First-principles data

| Compound | Space group | System | Method | Remark | Result | expt. |
|---|---|---|---|---|---|---|
| triclinic (C₄H₄N₂)(C₂I₂F₄) | P1̄ | - | r2SCAN+rVV10 | - | elastic constant (C45) 3.9 GPa; elastic constant (C46) -7.8 GPa; elastic constant (C56) -5.8 GPa | - |
| orthorhombic AlCrSe₃ | Pnma | 300 K | DFT (r2SCAN) | - | frequency below which heat is carried (50%) 45 cm-1; frequency below which heat is carried (90%) 95 cm-1 | - |
| orthorhombic O₂Si | C222₁ | 6 GPa | DFT (PBEsol) | doubtful: two programs disagree under PBEsol | mean linear thermal expansion coefficient at 300 K 8.944 10⁻⁶/K; mean Grüneisen parameter at 300 K 0.634 | O2Si (amorphous, fused quartz fiber) at ambient pressure: linear thermal expansion coefficient = 0.5 10⁻⁶/K; O2Si (α-quartz, P3121) at ambient pressure: Grüneisen parameter = 0.67 (293 K) |
| K2BiF5 | Pnma | - | r2SCAN+rVV10 | - | bulk modulus 31 GPa | - |